Calculated properties

| crystal | space group | case | theory | remark | result |
|---|---|---|---|---|---|
| orthorhombic Y2Mn3Ge4 | Cmce, orthorhombic | - | r2SCAN | - | electronic density of states at the Fermi level N(E_F) 0.37 per eV per atom |
| C4H8CaO10P2 | P2/c | - | r²SCAN + spin-orbit coupling | - | magnitude of the valence-band spin splitting 0.00 meV; valence-band spin-splitting constant 0.00 eV Å; conduction-band spin splitting Δ_c 0.00 meV; spin-splitting coefficient α for conduction electrons 0.00 eV Å |
| orthorhombic Pd5AuZn6 | Cmmm, orthorhombic | - | r2SCAN | - | bare intraband plasma frequency ħω_p 7.18 eV; minimum unscreened ħω_p over polarizations 6.17 eV; quasi-static Q_LSPR (−ε_1/ε_2) at 633 nm 0.98; solar absorptivity of the opaque material 30 %; T_vis of a 10 nm film 43 %; bandwidth of hyperbolic dispersion 0.00 eV |
| garnet YAG | - | interstitial lithium diffusion, +1 charge state | r2SCAN | this method missed its lab check | energy barrier for migration in three dimensions 0.27 eV |
| monoclinic Ta2PtSe4S2 | C2/m, monoclinic | - | r²SCAN+rVV10 | - | calculated energy gap 0.00 eV |
| orthorhombic RbTlCl2F2 | Cmcm, orthorhombic | - | r²SCAN+rVV10 | - | hole effective mass along the a axis 1.6 m0; b-axis hole effective mass 1.8 m0; m_h* (∥ c) 6.6 m0 |
| triclinic C13H14N2O | P-1, triclinic | - | HSE06 | - | calculated minimum direct energy gap 2.71 eV; calculated band gap including spin-orbit coupling 2.59 eV |
| monoclinic Ag4CuPd3O8 | C2/m, monoclinic | - | r2SCAN | - | magnetic polarization J 0.026 T; degree of spin polarisation at the Fermi energy -21 % |
| hexagonal YGaGe | P63/mmc, hexagonal | - | HSE06 | - | calculated energy gap 0.00 eV |
| tetragonal ordered In0.1875Ga0.75Al0.0625 | P4/mmm, tetragonal | - | r2SCAN | - | principal EFG component V_zz at the Al site 0.17 ×10²¹ V/m²; asymmetry parameter η of the Al EFG tensor 0.00; Al quadrupolar coupling constant C_Q (absolute value) 0.590 MHz; max. NQR freq. (Al) 0.177 MHz |
| triclinic BaNiTe3 | P-1, triclinic | - | r2SCAN | - | calculated energy gap 0.00 eV |
| hexagonal ordered CaCuSb0.5P0.5 | P-6m2, hexagonal | - | r2SCAN | - | elastic stiffness C11 158 GPa; elastic stiffness C12 55.2 GPa; elastic stiffness C13 32.2 GPa; elastic stiffness C33 83.5 GPa; elastic stiffness C44 35.0 GPa |
| triclinic C18H18N2O8 | P-1, triclinic | - | r²SCAN+rVV10 | - | hole effective mass at 6° from the normal to the ac plane 25 m0 |
| monoclinic CsZnTiCl6 | C2, monoclinic | - | HSE06 | - | calculated energy gap 2.84 eV |
| Sc6C | P-31m | - | LDA | - | formation energy per atom -0.15 eV per atom |
| tetragonal ScV2Al4 | I4/mmm, tetragonal | (101) face | r2SCAN | - | work function 4.61 eV |
| rhombohedral Li3CuCl4 | R3m, rhombohedral | - | PBEsol | - | formation energy per atom -1.50 eV per atom |
| rhombohedral (NF3)(CF4) | R3m, rhombohedral | - | the Bethe-Salpeter equation for an X-ray absorption spectrum (on r²SCAN's bands) | - | Bethe–Salpeter N 1s photoabsorption cross section at the lowest-energy peak 24.67 Mb |
| rhombohedral ordered Hf0.25Ti0.75 | R-3m, rhombohedral | - | r2SCAN | - | theoretical density 7.08 g cm⁻³; energy relative to the most stable decomposition products 95 meV per atom; atomisation energy per atom 5.02 eV per atom; DOS(E_F) 1.11 per eV per atom |
| tetragonal ordered Mg0.4Cd0.2Zn0.4Te | I-4m2, tetragonal | - | PET-MAD-S 1.6 (machine-learned potential) | - | modulus of rigidity (Hill average) 16.99 GPa; VRH Young's modulus 44.64 GPa; C11 67.28 GPa; C12 18.89 GPa; C13 32.74 GPa; C33 56.60 GPa |
| hexagonal NaBrF2 | P63/mmc, hexagonal | at the lattice parameters of NaClF2 | r2SCAN | - | lowest zone-centre optic mode frequency (negative when imaginary) -60.44 cm-1; ⟨ε_∞⟩ 2.453; directionally averaged long-wavelength refractive index 1.566 |
| hexagonal Ta2As | P-62m, hexagonal | - | optB88-vdW | - | atomic volume 17.1 Å³ per atom |
| Cs2ZnO2 | P21/c | - | r2SCAN | - | density-of-states mass of conduction electrons 0.41 m0; N_c at room temperature 6.6e+18 cm⁻³; ΔE to next CB 0.67 eV; valence-band hole effective mass 15 m0; DOS effective mass m*_DOS (holes) 9.8 m0; VB effective density of states at room temperature 7.7e+20 cm⁻³ |
| tetragonal BaGd2PtO5 | P4/mbm, tetragonal | T/K = 300 | r2SCAN | - | third-order force as a percentage of the second-order force for classical thermal displacements 16; percentage contribution of four-phonon processes to the scattering of heat-carrying phonons 9; coherences' conductivity κ_C as a percentage of total lattice thermal conductivity 15 |